Computed values

wurtzite zinc monoxide (space group No. 186), nearest-neighbor Cl_{O}–V_{Zn} pair by PBE0 -> (0/+) thermodynamic transition level above the valence band edge 0.78 eV, (-/0) thermodynamic transition level above the valence band edge 1.15 eV
Sb3Se4 (space group No. 166) by r2SCAN+rVV10 -> layer strain upon isolation from the bulk -0.3 %, layer-to-layer distance in the crystal 12.40 angstrom, shortest interlayer contact 3.59 angstrom
LaScCo10 (space group No. 47) by r2SCAN meta-GGA -> magnetic moment per atom 1.30 Bohr magnetons per atom
Ca2Pd6BAs (space group No. 59) by r2SCAN meta-GGA -> real part of the dielectric function at 633 nm -2.5, Im(ε) at 633 nm 12